| Formula | Space group | System | Functional | Remark | Excess volume of the cell with one added S atom over the pristine cell [Å3] |
|---|---|---|---|---|---|
| V3Ga2C | P4132 | sulfur interstitial defect (S_i) | r2SCAN meta-GGA | with one C atom pushed out of its site | 22.6 |